Computed values

RhPtSiAs (space group Pmn2₁, no. 31), Hᵢ by r2SCAN → binding energy of a single interstitial H atom -1.20 eV, volume change on inserting one H atom 4.7 Å³, ΔM_tot of the cell on adding one H atom 0.00 Bohr magnetons
TiAs₂ (space group Pnma, no. 62), Hᵢ by r2SCAN (remark: in a cell of 24 atoms) → binding energy of a single interstitial H atom -1.02 eV, volume change on inserting one H atom 5.9 Å³
Lu3Ga5O12 (space group Ia-3d), interstitial H by r2SCAN → binding energy of a single interstitial H atom -2.57 eV, volume change on inserting one H atom 8.4 Å³, ΔM_tot of the cell on adding one H atom 0.00 Bohr magnetons
Ca₃Al₂Ge₃O₁₂ garnet, Hᵢ by r2SCAN → binding energy of a single interstitial H atom -2.55 eV, volume change on inserting one H atom 6.0 Å³, ΔM_tot of the cell on adding one H atom 1 Bohr magnetons